DFT results

Formula & Symmetry & Functional & Remark & Total magnetic moment per formula unit [μB] \\
\hline
Cu$_{2}$CdSiTeSe$_{3}$ & No. 8 & r2SCAN & - & 0.00 \\
Y6Bi5Te7 & Pccm & r2SCAN+rVV10 & - & 0.00 \\
InAlAs2 & Pna21 & r2SCAN & - & 0.00 \\
TlOBr & No. 129 & r2SCAN+rVV10 & - & 0.00 \\
magnesium selenite (MgSeO$_{3}$) & No. 62 & HSE06+D3 & - & 0.00 \\
HfZrPd & No. 69 & PBE & - & 0.00 \\
CuMg$_{3}$O$_{4}$ & No. 166 & r2SCAN & another spin order may be lower & 1.00 \\
CsZr$_{2}$Se$_{6}$ & No. 71 & PBEsol & - & 0.00 \\
U$_{2}$Ta$_{4}$Al$_{7}$ & No. 166 & r2SCAN & - & 0.00 \\
MnFeAs2O6 & Cm & LAK & another spin order may be lower & 8.77 \\
MnFePd$_{3}$Co$_{3}$ & No. 38 & PBEsol & another spin order may be lower & 12.46 \\
Nb$_{6}$InSb & No. 200 & PBEsol & - & 0.00 \\
VSn$_{2}$S$_{6}$ & No. 12 & PBE+D3(BJ) & another spin order may be lower & 1.01 \\
Cs$_{20}$K$_{6}$Si$_{6}$O$_{25}$ & No. 1 & r2SCAN & - & 0.00 \\
CuZnO2 & I41/amd & r2SCAN & another spin order may be lower & 1.0 \\
Er$_{2}$MgTe$_{4}$ & No. 227 & r2SCAN+rVV10 & 4f moments left out & 0.00 \\
Pd$_{4}$Al & No. 198 & r2SCAN & - & 0.00 \\
NiAsO$_{3}$ & No. 161 & MS2 & not the ground state & 1.93 \\
AlTi2Se4 & C2/m & r2SCAN+rVV10 & the magnetic order is undecided & 0.00 \\
Dy6UO12 & P21/c & r2SCAN & 4f moments left out & 0.00 \\
Sc4GeTe3 & P63/mmc & r2SCAN & - & 0.00 \\
Cu$_{2}$Ge$_{2}$Te$_{3}$ & No. 166 & HSE06 & - & 0.00 \\
In$_{5}$Nb$_{2}$S$_{4}$ & No. 164 & r2SCAN & - & 0.00 \\
SrTi$_{2}$Bi$_{2}$O & No. 123 & PBEsol & - & 0.00 \\
TaZrCrRu & No. 99 & OFR2 & another spin order may be lower & 0.63 \\
Co2FeAl & Fm-3m & WC & - & 4.95 \\
diyttrium carbide electride & No. 166 & PBEsol & - & 0.38 \\
Ti$_{2}$Si$_{5}$C$_{5}$Sn$_{2}$ & No. 160 & r2SCAN & another spin order may be lower & 0.59 \\
K$_{2}$BaSnTe$_{4}$ & No. 121 & r2SCAN+rVV10 & - & 0.00 \\
manganese diboride (MnB$_{2}$) & No. 191 & MS0 & - & 0.00 \\
Ta$_{3}$Co$_{3}$C & No. 227 & r2SCAN & - & 4.29 \\
Sr$_{2}$MnO$_{3}$ & No. 71 & AM05 & - & 3.46 \\